{"formula": "U5P2S3", "sg": "R-3m, #166", "xc": "r²SCAN", "unit cell volume (hexagonal axes) [Å³]": 666.3, "number of formula units Z": 3, "volume per atom [Å³]": 22.21}